DFT results

formula & space group & method & result \\
\hline
MoNbS$_{2}$Se$_{2}$ & Pm & GFN1-xTB (tight binding) & unit cell volume (Z = 2) 210.9 Å³; volume per atom 17.58 Å³ \\
AlGaSb$_{2}$ & R3m & SevenNet-l3i5 (machine-learned potential) & unit cell volume (hexagonal axes) 359.5 Å³; number of formula units Z 3; volume per atom 29.96 Å³ \\
NbBiSr$_{2}$O$_{6}$ & P4/mmm & MACE-MPA-0 (machine-learned potential) & unit cell volume (Z = 1) 155.6 Å³; volume per atom 15.56 Å³ \\
In$_{2}$Ni$_{3}$Co & Cm & DFT (PBEsol) & unit cell volume (24 atoms) 324.4 Å³; volume per atom 13.52 Å³ \\